compound, space group, theory, remark, result
VNiK2S4, "Fddd, no. 70", r²SCAN+rVV10, -, highest phonon frequency ω_max 494 cm-1; frequency of the highest longitudinal optical (LO) mode at the Γ point 494 cm-1; average phonon wavenumber 202 cm-1; first-moment Debye temperature 388 K; largest frequency gap in the phonon band structure 88 cm-1; zero-point energy (ZPE) 37.6 meV/atom
Cu4Y4K2Se9, "C2/m, no. 12", r2SCAN meta-GGA, -, highest phonon frequency ω_max 239 cm-1; frequency of the highest longitudinal optical (LO) mode at the Γ point 239 cm-1; average phonon wavenumber 130 cm-1; first-moment Debye temperature 250 K; largest frequency gap in the phonon band structure 0 cm-1; zero-point energy (ZPE) 24.2 meV/atom
HfFe2Ge, "Fm-3m, no. 225", r2SCAN meta-GGA, "may be too low, without LO-TO splitting", highest phonon frequency ω_max 317 cm-1
AuLa4O7, "C2/m, no. 12", r2SCAN meta-GGA, "has imaginary modes; may be too low, without LO-TO splitting", highest phonon frequency ω_max 593 cm-1
LaI3, Cmcm, r²SCAN+rVV10, -, highest phonon frequency ω_max 161 cm-1; frequency of the highest longitudinal optical (LO) mode at the Γ point 160 cm-1; average phonon wavenumber 85 cm-1; first-moment Debye temperature 164 K; largest frequency gap in the phonon band structure 0 cm-1; zero-point energy (ZPE) 15.9 meV/atom
L21 GaVFe2, -, r2SCAN meta-GGA, -, highest phonon frequency ω_max 301 cm-1; average phonon wavenumber 215 cm-1; first-moment Debye temperature 413 K; largest frequency gap in the phonon band structure 0 cm-1; zero-point energy (ZPE) 40.0 meV/atom; specific heat c_v at 298 K 0.391 J g⁻¹ K⁻¹
Ba2PrSbO6, R-3, r2SCAN meta-GGA, -, highest phonon frequency ω_max 735 cm-1; average phonon wavenumber 282 cm-1; first-moment Debye temperature 541 K; largest frequency gap in the phonon band structure 96 cm-1; zero-point energy (ZPE) 52.5 meV/atom; specific heat c_v at 298 K 0.326 J g⁻¹ K⁻¹
WCa2SrN4, "Pbca, no. 61", r2SCAN meta-GGA, -, highest phonon frequency ω_max 928 cm-1; average phonon wavenumber 329 cm-1; first-moment Debye temperature 631 K; largest frequency gap in the phonon band structure 289 cm-1; zero-point energy (ZPE) 61.1 meV/atom; specific heat c_v at 298 K 0.388 J g⁻¹ K⁻¹
V2NiTe2O10, "P-1, no. 2", r²SCAN+U, -, highest phonon frequency ω_max 938 cm-1; frequency of the highest longitudinal optical (LO) mode at the Γ point 938 cm-1; average phonon wavenumber 383 cm-1; first-moment Debye temperature 734 K; largest frequency gap in the phonon band structure 8 cm-1; zero-point energy (ZPE) 71.2 meV/atom
Cu2O2F, "C2/c, no. 15", r2SCAN meta-GGA, "has imaginary modes; may be too low, without LO-TO splitting", highest phonon frequency ω_max 711 cm-1
Mn2GeS4, "Pnma, no. 62", r2SCAN meta-GGA, -, highest phonon frequency ω_max 432 cm-1; frequency of the highest longitudinal optical (LO) mode at the Γ point 432 cm-1; average phonon wavenumber 206 cm-1; first-moment Debye temperature 396 K; largest frequency gap in the phonon band structure 64 cm-1; zero-point energy (ZPE) 38.4 meV/atom
Ga2TeSe2, Cc, r²SCAN+rVV10, -, highest phonon frequency ω_max 291 cm-1; frequency of the highest longitudinal optical (LO) mode at the Γ point 290 cm-1; average phonon wavenumber 148 cm-1; first-moment Debye temperature 283 K; largest frequency gap in the phonon band structure 27 cm-1; zero-point energy (ZPE) 27.5 meV/atom
tetragonal WBaO4, -, r2SCAN meta-GGA, -, highest phonon frequency ω_max 941 cm-1; average phonon wavenumber 341 cm-1; first-moment Debye temperature 653 K; largest frequency gap in the phonon band structure 410 cm-1; zero-point energy (ZPE) 63.3 meV/atom; specific heat c_v at 298 K 0.300 J g⁻¹ K⁻¹
SnZnCu2SeS3, "P1, no. 1", r2SCAN meta-GGA, -, highest phonon frequency ω_max 346 cm-1; frequency of the highest longitudinal optical (LO) mode at the Γ point 346 cm-1; average phonon wavenumber 183 cm-1; first-moment Debye temperature 351 K; largest frequency gap in the phonon band structure 24 cm-1; zero-point energy (ZPE) 34.1 meV/atom
CuCoAlO4, P4122, r²SCAN+U, "may be too low, without LO-TO splitting", highest phonon frequency ω_max 708 cm-1
CrKP2S7, "C2, no. 5", r2SCAN meta-GGA, -, highest phonon frequency ω_max 630 cm-1; frequency of the highest longitudinal optical (LO) mode at the Γ point 620 cm-1; average phonon wavenumber 257 cm-1; first-moment Debye temperature 493 K; largest frequency gap in the phonon band structure 61 cm-1; zero-point energy (ZPE) 47.8 meV/atom